Within r²SCAN, with faces that a learned potential relaxed and DFT didn't, orthorhombic RhCaO3 [Pnma] is found to have a formation energy of a 5 nm particle, from slabs that a learned potential relaxed and DFT didn't of -1.781 eV per atom.